Calculated properties

crystal; symmetry; method; result
TeOF2; P21; DFT (r2SCAN); 46 component of the elastic stiffness tensor in Voigt notation -4.9 GPa
ZrPtSi; F-43m; hybrid DFT (HSE06); computed lowest direct band-gap energy E_dir 2.513 eV